Simulation summary

r2SCAN+rVV10 gives Al$_2$Ge$_5$O$_{13}$ (C2/c) a crystallographic density D$_x$ of 5.75 g cm⁻³, a decomposition energy (negative if stable) of 26 meV per atom and a cohesive energy per atom of 5.49 eV atom⁻¹.